Simulation summary

formula	space group	case	method	result
MnxZr1−xPt3 (x = 0.75)	Pm-3m	randomly substituted solid solution	DFT (r2SCAN)	mixing energy -3.1 meV/atom; interaction parameter -0.066 eV per shared site; net spin moment 0.89 μB/atom; density 17.61 g/cm³; volume above Vegard's law 0.3 %
ZrxSi1−xO2 (x = 0.925)	P21/c	randomly substituted solid solution	DFT (r2SCAN)	mixing energy 38.5 meV/atom; interaction parameter 1.663 eV per shared site; density 5.64 g/cm³; volume above Vegard's law 1.4 %
BaxCa1−xMoO4 (x = 0.75)	I41/a	randomly substituted solid solution	DFT (r2SCAN)	mixing energy 16.9 meV/atom; interaction parameter 0.542 eV per shared site; density 4.79 g/cm³; volume above Vegard's law 0.2 %
Ga0.933B0.067N	P63mc	random alloy	DFT (r2SCAN)	mixing energy 60.3 meV/atom; interaction parameter 1.939 eV per shared site; density 6.06 g/cm³; volume above Vegard's law 0.1 %
CuGaxB1−xSe2 (x = 0.25)	I-42d	randomly substituted solid solution	DFT (r2SCAN)	mixing energy 22.2 meV/atom; interaction parameter 0.475 eV per shared site; density 5.68 g/cm³; volume above Vegard's law 0.1 %
PbZrxHf1−xO3 (x = 0.25)	Pbam	randomly substituted solid solution	DFT (r2SCAN)	mixing energy 0.2 meV/atom; interaction parameter 0.005 eV per shared site; density 9.66 g/cm³; volume above Vegard's law 0.0 %
Mo(S1−xTex)2 (x = 0.3635)	R3m	randomly substituted solid solution	r²SCAN+rVV10	mixing energy 26.5 meV/atom; interaction parameter 0.172 eV per shared site; density 5.90 g/cm³; volume above Vegard's law 4.4 %
NixGe1−xO (x = 0.875)	Fm-3m	randomly substituted solid solution	r²SCAN+U	mixing energy 29.0 meV/atom; interaction parameter 0.530 eV per shared site; net spin moment 0.00 μB/atom; density 6.56 g/cm³; volume above Vegard's law 0.8 %
AlxSc1−xN (x = 0.867)	P63mc	randomly substituted solid solution	DFT (r2SCAN)	mixing energy 58.5 meV/atom; interaction parameter 1.012 eV per shared site; density 3.31 g/cm³; volume above Vegard's law 0.6 %
SrZrxSn1−xO3 (x = 0.75)	Pnma	randomly substituted solid solution	DFT (r2SCAN)	mixing energy -5.5 meV/atom; interaction parameter -0.146 eV per shared site; density 5.65 g/cm³; volume above Vegard's law 0.0 %
SrVxRu1−xO3 (x = 0.75)	Pm-3m	randomly substituted solid solution	r²SCAN+U	mixing energy -13.5 meV/atom; interaction parameter -0.361 eV per shared site; net spin moment 0.17 μB/atom; density 5.69 g/cm³; volume above Vegard's law 0.5 %
Al0.25Ir0.75F3	R-3c	random alloy	DFT (r2SCAN)	mixing energy 21.1 meV/atom; interaction parameter 0.451 eV per shared site; density 7.38 g/cm³; volume above Vegard's law -0.5 %
BeTe0.369Se0.631	F-43m	random alloy	DFT (r2SCAN)	mixing energy 33.6 meV/atom; interaction parameter 0.289 eV per shared site; density 4.60 g/cm³; volume above Vegard's law 0.2 %
MnAl0.5Ir0.5	P4/mmm	random alloy	DFT (r2SCAN)	mixing energy -44.6 meV/atom; interaction parameter -0.357 eV per shared site; net spin moment 0.00 μB/atom; density 9.82 g/cm³; volume above Vegard's law 1.4 %
Ta1−xVx (x = 0.5)	Im-3m	randomly substituted solid solution	DFT (r2SCAN)	mixing energy 60.4 meV/atom; interaction parameter 0.242 eV per shared site; density 12.2 g/cm³; volume above Vegard's law 1.6 %
(LuxIn1−x)2Si2O7 (x = 0.9)	C2/m	randomly substituted solid solution	DFT (r2SCAN)	mixing energy 1.4 meV/atom; interaction parameter 0.085 eV per shared site; density 6.12 g/cm³; volume above Vegard's law 0.0 %